DFT results

Calculations on Zn3SSeTe (Imm2) with DFT-PBEsol yield a unit cell volume of 275.9 Å³ and a number of formula units Z of 2.
With PBE+U, we obtain for CdNiF4 (I4/mcm) a conventional cell volume of 304.6 Å³, a number of atoms in the cell of 24 and a volume per atom of 12.69 Å³.
With r2SCAN+rVV10, we obtain for Ti2Te3I (P-3m1) a cell volume V (Z = 2) of 342.1 Å³.
With DFT-r2SCAN, we obtain for Ge4Si7C (P3m1) a cell volume V of 232.0 Å³, a number of formula units Z of 1 and a volume per atom of 19.33 Å³.